First-principles data

Formula, Space group, Method, Result
orthorhombic cadmium diphosphide, -, DFT (r2SCAN), cadmium phonon band centre 100 cm-1; phosphorus phonon band centre 302 cm-1
TmRh3C, #221, DFT (r2SCAN), thulium phonon band centre 108 cm-1; rhodium phonon band centre 144 cm-1; carbon phonon band centre 483 cm-1
Bi2Sn2Se5, P-3m1, r2SCAN+rVV10, bismuth phonon band centre 71 cm-1; tin phonon band centre 78 cm-1; selenium phonon band centre 114 cm-1
GaSiPS, P3m1, r2SCAN+rVV10, gallium phonon band centre 179 cm-1; silicon phonon band centre 346 cm-1; phosphorus phonon band centre 293 cm-1; sulfur phonon band centre 272 cm-1
CuZnSnO4, #74, DFT (r2SCAN), copper phonon band centre 209 cm-1; zinc phonon band centre 176 cm-1; tin phonon band centre 211 cm-1; oxygen phonon band centre 450 cm-1
AgHg2BS4, Pmn21, DFT (r2SCAN), silver phonon band centre 66 cm-1; mercury phonon band centre 56 cm-1; boron phonon band centre 549 cm-1; sulfur phonon band centre 267 cm-1
CaBi4Si3O13, #173, DFT (r2SCAN), calcium phonon band centre 204 cm-1; bismuth phonon band centre 100 cm-1; silicon phonon band centre 579 cm-1; oxygen phonon band centre 434 cm-1
rubidium hexafluoroplatinate(IV), #164, DFT (r2SCAN), rubidium phonon band centre 82 cm-1; platinum phonon band centre 187 cm-1; fluorine phonon band centre 306 cm-1
Ba3TiNb2O9, P-3m1, r2SCAN+U, mean vibrational frequency 301 cm-1; equivalent Debye temperature for the first phonon frequency moment 578 K; E_ZPE 56.1 meV atom⁻¹; specific isochoric heat capacity c_v at T = 298 K 0.389 J g⁻¹ K⁻¹
cesium silver bismuth chloride double perovskite, -, r2SCAN+rVV10, cesium phonon band centre 43 cm-1; silver phonon band centre 84 cm-1; bismuth phonon band centre 93 cm-1; chlorine phonon band centre 123 cm-1
Li(O2)4, #10, r2SCAN+rVV10, lithium phonon band centre 299 cm-1; oxygen phonon band centre 379 cm-1
Na2BeF4, P21/c, DFT (r2SCAN), sodium phonon band centre 195 cm-1; beryllium phonon band centre 736 cm-1; fluorine phonon band centre 292 cm-1
CaMg2Rh, #62, DFT (r2SCAN), calcium phonon band centre 155 cm-1; magnesium phonon band centre 215 cm-1; rhodium phonon band centre 102 cm-1
CoAuF6, #2, r2SCAN+U+rVV10, cobalt phonon band centre 259 cm-1; gold phonon band centre 149 cm-1; fluorine phonon band centre 318 cm-1
PtSe4, #14, r2SCAN+rVV10, platinum phonon band centre 134 cm-1; selenium phonon band centre 156 cm-1
Ag3(CO3)2, P-1, r2SCAN+rVV10, silver phonon band centre 110 cm-1; carbon phonon band centre 968 cm-1; oxygen phonon band centre 491 cm-1
Hf3Nb2Ga3, #193, DFT (r2SCAN), hafnium phonon band centre 115 cm-1; niobium phonon band centre 185 cm-1; gallium phonon band centre 185 cm-1
MgV2O5, #63, r2SCAN+U, magnesium phonon band centre 307 cm-1; vanadium phonon band centre 368 cm-1; oxygen phonon band centre 448 cm-1
CuMoF6, #2, r2SCAN+U, copper phonon band centre 204 cm-1; molybdenum phonon band centre 255 cm-1; fluorine phonon band centre 302 cm-1
InMoSbO6, #102, DFT (r2SCAN), indium phonon band centre 179 cm-1; molybdenum phonon band centre 243 cm-1; antimony phonon band centre 230 cm-1; oxygen phonon band centre 447 cm-1
Ba2CuIrO6, #87, DFT (r2SCAN), barium phonon band centre 108 cm-1; copper phonon band centre 179 cm-1; iridium phonon band centre 193 cm-1; oxygen phonon band centre 372 cm-1
Na2AgP2O7, #15, DFT (r2SCAN), sodium phonon band centre 193 cm-1; silver phonon band centre 140 cm-1; phosphorus phonon band centre 622 cm-1; oxygen phonon band centre 503 cm-1
Ca3La3(BO3)5, P63mc, DFT (r2SCAN), calcium phonon band centre 244 cm-1; lanthanum phonon band centre 132 cm-1; boron phonon band centre 892 cm-1; oxygen phonon band centre 469 cm-1
NiFe2(PO4)3, R-3c, r2SCAN+U, nickel phonon band centre 178 cm-1; iron phonon band centre 248 cm-1; phosphorus phonon band centre 592 cm-1; oxygen phonon band centre 487 cm-1
thallium carbodiimide, #2, r2SCAN+rVV10, thallium phonon band centre 57 cm-1; carbon phonon band centre 819 cm-1; nitrogen phonon band centre 510 cm-1
CsLi2(OH)3, #11, DFT (r2SCAN), cesium phonon band centre 66 cm-1; lithium phonon band centre 424 cm-1; oxygen phonon band centre 313 cm-1; hydrogen phonon band centre 1628 cm-1
Ti2Fe3Sb2, #160, DFT (r2SCAN), titanium phonon band centre 222 cm-1; iron phonon band centre 219 cm-1; antimony phonon band centre 158 cm-1
CrIr3, #221, DFT (r2SCAN), chromium phonon band centre 229 cm-1; iridium phonon band centre 145 cm-1
AgAlGe2O6, #15, DFT (r2SCAN), silver phonon band centre 83 cm-1; aluminum phonon band centre 474 cm-1; germanium phonon band centre 300 cm-1; oxygen phonon band centre 472 cm-1
Tl2TeI2Cl4, #87, r2SCAN+rVV10, thallium phonon band centre 33 cm-1; tellurium phonon band centre 132 cm-1; iodine phonon band centre 71 cm-1; chlorine phonon band centre 136 cm-1
Mn5CrO12, #12, r2SCAN+U+rVV10, manganese phonon band centre 335 cm-1; chromium phonon band centre 309 cm-1; oxygen phonon band centre 494 cm-1
orthorhombic ditungsten carbide, -, DFT (r2SCAN), tungsten phonon band centre 145 cm-1; carbon phonon band centre 661 cm-1